Computed values

Pt2TiAl [Pmmn, #59] | DFT (r2SCAN) | energy above the convex hull: 4 meV/atom | cohesive energy: 5.96 eV/atom | DOS(EF): 0.58 per eV per atom | Sommerfeld parameter γ from the bare DOS at EF: 5.48 mJ/(mol K²) | calculated density: 12.89 g/cc | formation enthalpy with spin-orbit coupling: -1.037 eV/atom
SrRhAs2 [Imm2, #44] | DFT (r2SCAN) | energy above the convex hull: 45 meV/atom | cohesive energy: 4.14 eV/atom | DOS(EF): 0.52 per eV per atom | Sommerfeld parameter γ from the bare DOS at EF: 4.92 mJ/(mol K²) | calculated density: 6.35 g/cc
PbMgO3 [R3c, #161] | DFT (r2SCAN) | S_vib(50 K): 6.5 J/(mol K) | S_vib(100 K): 22.5 J/(mol K) | S_vib(200 K): 61.5 J/(mol K) | S_vib(298 K): 97.0 J/(mol K) | S_vib(600 K): 173.0 J/(mol K) | S_vib(1000 K): 234.5 J/(mol K)
Sr3Ni3Ga4 [C2/m, #12], double counting: fixed, bands: r2scan, kelvin: 600 | r2SCAN+DMFT at 600 K with a fixed double counting | minimum of the magnetic-ion character at the VBM and at the CBM (DMFT, 0 if gapless or if the gap is set by a wide band): 0.00 % | electronic heat capacity coefficient by DMFT: 16.4 mJ/(mol K²)
Sc2CoGa [Fm-3m, #225] | DFT (r2SCAN) | energy above the convex hull: 20 meV/atom | cohesive energy: 4.42 eV/atom | DOS(EF): 0.37 per eV per atom | Sommerfeld parameter γ from the bare DOS at EF: 3.52 mJ/(mol K²) | calculated density: 5.21 g/cc
Y5NiSe4 [I4/m, #87], under biaxial strain of +0.8% in the (001) plane | PBEsol+DMFT | Sommerfeld coefficient γ: 17.28 mJ/(mol K²)
melt-quenched amorphous tin indium aluminum oxide (Sn0.69In0.24Al0.07O1.845) | r2SCAN+rVV10 (remark: a learned potential made the glass) | phonon contribution to the entropy at 300 K: 2.38 k_B per atom | zero-point energy: 68.5 meV/atom
Cu3P2S8 [P-3m1, #164] | r2SCAN+rVV10 | S_vib(50 K): 51 J/(mol K) | S_vib(100 K): 131 J/(mol K) | S_vib(200 K): 274 J/(mol K) | S_vib(298 K): 380 J/(mol K) | S_vib(600 K): 590 J/(mol K) | S_vib(1000 K): 751 J/(mol K)
PaRuPt2 [P4/mmm, #123] | DFT (r2SCAN) | energy above the convex hull: 0.0 meV/atom | cohesive energy: 6.94 eV/atom | DOS(EF): 0.82 per eV per atom | Sommerfeld parameter γ from the bare DOS at EF: 7.76 mJ/(mol K²) | calculated density: 17.49 g/cc | formation enthalpy with spin-orbit coupling: -0.945 eV/atom
CoPt2Cu4 [P1, #1] | PBEsol+DMFT | Sommerfeld coefficient γ: 70.00 mJ/(mol K²)
Ba2InGe [Amm2] | DFT (r2SCAN) | energy above the convex hull: 28 meV/atom | cohesive energy: 3.23 eV/atom | DOS(EF): 0.45 per eV per atom | Sommerfeld parameter γ from the bare DOS at EF: 4.24 mJ/(mol K²) | calculated density: 5.14 g/cc
Sc2Ni3Ge [P63/mmc, #194] | DFT (r2SCAN) | energy above the convex hull: 9 meV/atom | cohesive energy: 4.98 eV/atom | DOS(EF): 0.46 per eV per atom | Sommerfeld parameter γ from the bare DOS at EF: 6.54 mJ/(mol K²) | calculated density: 6.68 g/cc
(VO)2F4·3H2O [C2/c, #15] | r2SCAN+U+rVV10 | S_vib(50 K): 17 J/(mol K) | S_vib(100 K): 63 J/(mol K) | S_vib(200 K): 168 J/(mol K) | S_vib(298 K): 257 J/(mol K) | S_vib(600 K): 459 J/(mol K) | S_vib(1000 K): 634 J/(mol K)
PtTeS [C2/m] | r2SCAN+rVV10 | energy above the convex hull: 36 meV/atom | cohesive energy: 4.30 eV/atom | DOS(EF): 0.19 per eV per atom | Sommerfeld parameter γ from the bare DOS at EF: 1.32 mJ/(mol K²) | calculated density: 9.08 g/cc | formation enthalpy with spin-orbit coupling: -0.386 eV/atom
TiTaAl6 [P4/mmm, #123] | PBEsol+DMFT at 600 K with a fixed double counting | minimum of the magnetic-ion character at the VBM and at the CBM (DMFT, 0 if gapless or if the gap is set by a wide band): 0.00 % | electronic heat capacity coefficient by DMFT: 5.28 mJ/(mol K²)
o-lithium manganese(III) oxide (LiMnO2) | r2SCAN+U | S_vib(50 K): 2.4 J/(mol K) | S_vib(100 K): 12.4 J/(mol K) | S_vib(200 K): 41.6 J/(mol K) | S_vib(298 K): 68.8 J/(mol K) | S_vib(600 K): 128.8 J/(mol K) | S_vib(1000 K): 177.6 J/(mol K)
Cr3NiN [P-4m2, #115], in the unit cell of Cr3PtN | PBEsol+DMFT | Sommerfeld coefficient γ: 31.850 mJ/(mol K²)
Gd2SnH2 [I4/mmm, #139] | DFT (r2SCAN) | energy above the convex hull: 0.0 meV/atom | cohesive energy: 3.98 eV/atom | DOS(EF): 0.09 per eV per atom | Sommerfeld parameter γ from the bare DOS at EF: 1.05 mJ/(mol K²) | calculated density: 8.17 g/cc | formation enthalpy with spin-orbit coupling: -0.793 eV/atom
A15 trimolybdenum silicide (Mo3Si) [Pm-3n, #223] | r2SCAN, quasi-harmonic to first order, at constant pressure, with the electrons' part, if any | r2SCAN isobaric heat capacity at 300 K: 91.6 J/(mol K) [observed: heat capacity = 93.1 J/(mol K) (single crystal, 298 K)]
ordered NiSn1.25Ge0.75 [P-43m, #215], under uniaxial strain of +2.4% in the [001] direction, other dimensions fixed | PBEsol+DMFT | Sommerfeld coefficient γ: 2.322 mJ/(mol K²)
FeSbO4 (iron antimonate) [Cmmm, #65] | r2SCAN+U | S_vib(50 K): 3.6 J/(mol K) | S_vib(100 K): 19.2 J/(mol K) | S_vib(200 K): 60.6 J/(mol K) | S_vib(298 K): 99.0 J/(mol K) | S_vib(600 K): 187.2 J/(mol K) | S_vib(1000 K): 259.2 J/(mol K)
Co2Pt8ZnCd [I4/mmm, #139] | PBEsol+DMFT | Sommerfeld coefficient γ: 187.9 mJ/(mol K²)
LaNiSb2 [P4/nmm], +1% biaxial strain in the (110) plane | PBEsol+DMFT | Sommerfeld coefficient γ: 7.004 mJ/(mol K²)
FeV2InN [P4/mmm], on the lattice of FeCo2InN | PBEsol+DMFT | Sommerfeld coefficient γ: 25.355 mJ/(mol K²)
a-Co-Fe-B (18 at.% Fe and 10 at.% B, balance Co) | DFT (r2SCAN) (remark: a learned potential made the glass) | phonon contribution to the entropy at 300 K: 3.33 k_B per atom | zero-point energy: 42.0 meV/atom
In2AlAsSe3 [Cm, #8] | a learned potential, harmonic, at constant volume, without any electrons' part, on a structure that the potential relaxed and DFT didn't | constant-volume heat capacity CV at 298 K (MLIP, harmonic approximation): 162.4 J/(mol K)
melt-quenched amorphous selenium | r2SCAN+rVV10 (remark: a learned potential made the glass) | phonon contribution to the entropy at 300 K: 5.46 k_B per atom | zero-point energy: 23.8 meV/atom
LaAlTe2 [Pm, #6] | r2SCAN+rVV10 | S_vib(50 K): 22.4 J/(mol K) | S_vib(100 K): 63.2 J/(mol K) | S_vib(200 K): 121.2 J/(mol K) | S_vib(298 K): 158.8 J/(mol K) | S_vib(600 K): 227.2 J/(mol K) | S_vib(1000 K): 277.6 J/(mol K)
Li2PtAl2 [R-3m, #166] | r2SCAN, harmonic, at constant volume | CV(298 K) from r2SCAN harmonic phonons: 107.0 J/(mol K)
Mg2HgTe3 [Cc, #9] | r2SCAN+rVV10 | S_vib(50 K): 58.2 J/(mol K) | S_vib(100 K): 118.8 J/(mol K) | S_vib(200 K): 204.0 J/(mol K) | S_vib(298 K): 259.8 J/(mol K) | S_vib(600 K): 361.8 J/(mol K) | S_vib(1000 K): 437.4 J/(mol K)
melt-quenched amorphous Al-W-O (cation ratio Al:W = 85:15) | r2SCAN+rVV10 (remark: a learned potential made the glass) | phonon contribution to the entropy at 300 K: 1.76 k_B per atom | zero-point energy: 88.2 meV/atom
Y4RuIr2 [R-3m] | PBEsol+DMFT | Sommerfeld coefficient γ: 8.407 mJ/(mol K²)